Task: estimate the r2SCAN result for Np₂MnIr₃ (R3̄m, rhombohedral).
Answer: unscreened free-electron (Drude) plasma energy 3.56 eV, minimum principal-axis bare plasma energy ħω_p,min 3.43 eV, lowest plasmon excitation energy 14.51 eV, plasmonic FOM (−Re ε/Im ε) at 633 nm 0.13, solar-weighted absorptance of an optically thick sample 39 % and visible light transmission (VLT) through a 10 nm film 18 %

Q: What does r2SCAN give for chromic sulfide (P3̄, trigonal)?
A: The average Bader volume of Cr is 9.5 Å³ and the average Bader volume of S is 22.5 Å³.

Q: What does r²SCAN shifted to the HSE06 gap give for MgZrWO6 (P42nm)?
A: The refractive index extrapolated to infinite wavelength is 2.17, the high-frequency relative permittivity is 4.72, the 589 nm refractive index is 2.25, the long-wavelength birefringence is 0.074, the birefringence (λ = 589 nm) is 0.074 and the V_d is 22.

Q: What does PET-MAD-S 1.6 (machine-learned potential) give for FeSi-type ruthenium monosilicide (P2₁3, cubic) (ε_biax = -3% in the (111) plane)?
A: The average volume per atom is 12.6 Å³ per atom.

Q: What does r2SCAN give for BaGa₂AlGe (Imm2, orthorhombic)?
A: The imaginary part of the interband dielectric function at 3 eV is 18 and the imaginary part of the interband dielectric function at 5 eV is 6.1.

Q: What does r2SCAN give for Fe₆CoGe (I4/mmm, tetragonal)?
A: The enthalpy of formation is -0.07 eV atom⁻¹.

Q: What does HSE06 give for the N(Ga) defect in GaAl₃N₄ (Pmn2₁, orthorhombic)?
A: The double donor level (+1/+2) above E_v is 1.13 eV, the double donor level (+1/+2) below E_c is 3.84 eV, the donor level (0/+1) above E_v is 2.22 eV, the donor level (0/+1) below E_c is 2.74 eV, the acceptor level (-1/0) above E_v is 2.54 eV and the acceptor level (-1/0) below E_c is 2.43 eV.

Task: estimate the r²SCAN+rVV10 result for the (10-14) surface of Pt2SbP7F24 (R3m).
Answer: E_surf 0.13 J/m^2

Task: estimate the HSE06 result for WAlB4 (P6/mmm).
Answer: enthalpy of formation -0.08 eV atom⁻¹

Q: What does r2SCAN give for BaBiO(BO3) (C2/m)?
A: The elastic constant C44 is 17.8 GPa, the elastic constant C55 is 25.0 GPa, the elastic constant C66 is 21.6 GPa, the elastic constant C15 is -8.6 GPa, the elastic constant C25 is -2.8 GPa and the elastic constant C35 is -5.6 GPa.

Task: estimate the r2SCAN result for CoMnCr4S8 (F-43m).
Answer: enthalpy of formation -1.02 eV atom⁻¹

Q: What does HSE06 on a learned potential's paths give for Cu migration by the interstitial mechanism in BaCuScS3 (Cmcm) (charge: 1, path: the easiest)?
A: The diffusion barrier is 0.40 eV.

Q: What does r²SCAN+rVV10 give for Rb₃FeS₃ (Cmce, orthorhombic)?
A: The enthalpy of formation is -1.19 eV atom⁻¹.

Q: What does vdW-DF-C09 give for AgAlGeS₄ (I4̄, tetragonal) (uniaxial strain ε = +2% along [001])?
A: The conduction-band effective mass is 0.83 m₀.

Q: What does r2SCAN give for BaTiRuP₂ (I4̄m2, tetragonal)?
A: The g(E_F) is 0.51 per eV per atom.

Q: What does r²SCAN+rVV10 give for CrSI (Pmmn, orthorhombic)?
A: The total magnetic moment per atom is 1.00 μB per atom.

Task: estimate the r2SCAN result for Mn3Ge2 (R-3m).
Answer: B_0 73 GPa

Task: estimate the r2SCAN result for Lu₃NiRh₂ (P4/mmm, tetragonal).
Answer: wavelength of the reflectance dip 450 nm and dip reflectance 29 %

Q: What does r2SCAN give for Pb₆SiO₈ (P6₃mc, hexagonal)?
A: The theoretical density is 7.73 g/cm³, the ΔE vs. competing phases is 15 meV atom⁻¹ and the cohesive energy (E_coh) is 4.56 eV atom⁻¹.

Q: What does r²SCAN+rVV10 give for C₁₆H₁₂CoN₆S₂ (C2/c, monoclinic)?
A: The effective valence band density of states (300 K) is 5.4e+20 per cm³, the separation of the two highest valence bands in the VBM spin channel is 0.00 eV and the magnitude of the VBM offset between spin channels is 0.33 eV.

Q: What does WC give for V₄FeW₃ (Im3̄m, cubic)?
A: The near-Fermi-level density of states (DOS, window half-width ≈ 0.2 eV) is 0.544 states/eV per atom.

Task: estimate the r2SCAN result for Ru3Co2Al5 (P2/m).
Answer: near-Fermi-level density of states (DOS, window half-width ≈ 0.2 eV) 0.613 states/eV per atom

Q: What does r²SCAN with HSE06 band edges give for the V(O) defect in double perovskite Sr₂NdTaO₆ (Wyck. 4e, frac. coords 0.18 0.04 0.27, defect's lowest-energy growth limit) (remark: further charges may be stable)?
A: The E_f(q = +2, E_F = E_VBM) is -6.14 eV, the E_f(q = +1, E_F = E_VBM) is -2.63 eV and the E_f(q = 0, E_F = E_VBM) is 1.78 eV.

Q: What does r2SCAN give for α-ThSi2-type ytterbium disilicide?
A: The g(E_F) is 0.38 per eV per atom.